orthorhombic LaCu2Zn in Pnma
functional: r²SCAN
La 5d PDOS at E_F (states/eV/La atom): 0.84
La 4f PDOS at E_F (states/eV/La atom): 0.12
Cu 3d PDOS at E_F (states/eV/Cu atom): 0.081
Zn 3d PDOS at E_F (states/eV/Zn atom): 0.008

monoclinic LaTiO3 (lanthanum titanium trioxide) in C2/m, (0 0 1) surface, 11.7 Å thick film
functional: PBEsol+DMFT
largest paramagnetic-state d-shell local moment at long times: 0.127 μ_B
largest instantaneous d-shell magnetic moment: 1.251 μ_B

Lu2Si2O7 in P21/c, (010) surface, 15.9 Å film
functional: GGA-PBEsol
CBM depth below vacuum: 2.73 eV

orthorhombic KWSbO6 in Ima2
functional: Boltzmann equation in r2SCAN
wave-like tunneling fraction of the lattice thermal conductivity at 300 K from the Boltzmann transport equation with r2SCAN: 18.95 %
κ_L anisotropy (max/min) at 300 K from the r²SCAN phonon BTE: 1.48
lowest directional κ_L at 300 K (r2SCAN, phonon BTE): 1.81 W m⁻¹ K⁻¹
⟨Γ/ω⟩ (phonon BTE, r2SCAN, 300 K): 3.28 %
r2SCAN direction-averaged lattice thermal conductivity κ_L at 300 K: 2.28 W m⁻¹ K⁻¹

amorphous Sb59Te23Se18
functional: r2SCAN+rVV10
remark: a learned potential made the glass; this method failed its lab check; its conductivities tend to be low
Allen-Feldman thermal conductivity at 300 K: 0.164 W m⁻¹ K⁻¹
300 K thermal diffusivity: 0.132 mm²/s

orthorhombic YMoN3 in Ama2
functional: HSE06
theoretical minimum direct energy gap: 2.31 eV
theoretical E_g (with SOC): 1.98 eV

cubic Rb2SiCl6 in Fm-3m
functional: r2SCAN+rVV10
distance to the convex hull: 0.0 meV/atom
atomization energy per atom: 3.45 eV per atom
mass density: 2.97 g/cm3

rhombohedral MgTiMo(PO4)3 in R3c
functional: r2SCAN+U
P-site V_zz: 2.27 ×10²¹ V/m²
P quadrupolar asymmetry parameter η_Q: 0.85

B2 indium(II) telluride
functional: r2SCAN+rVV10
elastic constant C11: 73.1 GPa
elastic constant C12: 32.9 GPa
elastic constant C44: 1.4 GPa

rhombohedral NaNbN2 in R-3m
functional: r2SCAN + SOC
ratio of electrical conductivity to relaxation time at 600 K without doping: 4e-05 ×10¹⁸ per Ω m s
ratio of electrical conductivity to relaxation time at 900 K without doping: 0.0056 ×10¹⁸ per Ω m s

cubic Zr7Ta in Fm-3m
functional: r²SCAN
unscreened free-carrier plasma energy ħω_p: 6.36 eV
energy of the lowest plasmon mode: 8.24 eV
plasmonic quality factor −ε_1/ε_2 at 633 nm: 0.36
fraction of incident sunlight absorbed by an opaque specimen: 36 %
T_lum (film thickness 10 nm): 25 %
average interband contribution to Im(ε) in the 800–2500 nm range: 28

CdSe(11-20) [P63mc] on SrCN2(11-20) [R-3m]
functional: r2SCAN+rVV10 with HSE06 band edges
ΔE_v (film relative to the substrate): 0.09 eV
ΔE_c (film relative to the substrate): -2.86 eV